Simulation summary

CoAuIn$_{4}$ (11$\bar{2}$0) surface in R$\bar{3}$m, film 6.8 angstroms in thickness
functional: DFT (PBE)
E$_{surf}$: 0.71 J m⁻²